First-principles data

DFT (r2SCAN) run on Tb₁₃Mg₄₅Si (space group R3m, no. 160) finished: shear modulus = 23 GPa, Young's modulus = 59 GPa
r2SCAN+U run on ZnNiAl₄O₈ (space group R3m, no. 160) finished: shear modulus = 82.3 GPa, Young's modulus = 219 GPa, Poisson ratio = 0.33, density = 4.52 g/cm³, hydrostatic bulk modulus = 212 GPa, universal anisotropy index = 1.8
DFT (r2SCAN) run on HfTa₃Si₂ (space group Fmm2, no. 42) finished: shear modulus = 130 GPa, Young's modulus = 323 GPa
DFT (r2SCAN) run on Mn₄CoBi₂ (space group I4/mcm, no. 140) finished: shear modulus = 33 GPa, Young's modulus = 85 GPa
DFT (r2SCAN) run on V₆AuGa (space group Pm3̄, no. 200) finished: shear modulus = 79.5 GPa, Young's modulus = 202 GPa, Poisson ratio = 0.27, density = 8.36 g/cm³, hydrostatic bulk modulus = 148 GPa, universal anisotropy index = 0.22
r2SCAN+rVV10 run on C₄H₁₀O₆Zn (space group C2/c, no. 15) finished: shear modulus = 8.2 GPa, Young's modulus = 21.5 GPa, Poisson ratio = 0.31, density = 2.02 g/cm³, hydrostatic bulk modulus = 13.5 GPa, universal anisotropy index = 2.9
r2SCAN+rVV10 run on Be₃Hg₂Si₅As₁₀ (space group I4̄, no. 82) finished: shear modulus = 50 GPa, Young's modulus = 123 GPa
r2SCAN+rVV10 run on KCuSe₂ (space group Pmmm, no. 47) finished: shear modulus = 11 GPa, Young's modulus = 31 GPa
DFT (r2SCAN) run on HfPt₆Al (space group P4/mmm, no. 123) finished: shear modulus = 96.8 GPa, Young's modulus = 257 GPa, Poisson ratio = 0.33, density = 18.5 g/cm³, hydrostatic bulk modulus = 247 GPa, universal anisotropy index = 0.38
DFT (r2SCAN) run on Zr₂Pd₄Pt₃ (space group C2/m, no. 12) finished: shear modulus = 72.4 GPa, Young's modulus = 194 GPa, Poisson ratio = 0.34, density = 13.6 g/cm³, hydrostatic bulk modulus = 200 GPa, universal anisotropy index = 0.69
DFT (r2SCAN) run on MoFeAs (space group Pnma, no. 62) finished: shear modulus = 85.3 GPa, Young's modulus = 220 GPa, Poisson ratio = 0.29, density = 9.24 g/cm³, hydrostatic bulk modulus = 175 GPa, universal anisotropy index = 0.43
DFT (r2SCAN) run on SrCaPd₄Sn₂ (space group P6̄m2, no. 187) finished: shear modulus = 29.6 GPa, Young's modulus = 74.3 GPa, Poisson ratio = 0.26, density = 7.36 g/cm³, hydrostatic bulk modulus = 40.4 GPa, universal anisotropy index = 1.3
DFT (r2SCAN) run on RbDyZnTe₃ (space group Cmcm, no. 63) finished: shear modulus = 10 GPa, Young's modulus = 27 GPa